DFT results

Formula & Symmetry & Case & Theory & (+1/-1) CTL above the VBM [eV] & (+1/-1) CTL below the CBM [eV] \\
\hline
AgZn2InTe4 & I-42m & F on Te's site & r2SCAN+rVV10 with HSE06 band edges & 0.71 & 0.82 \\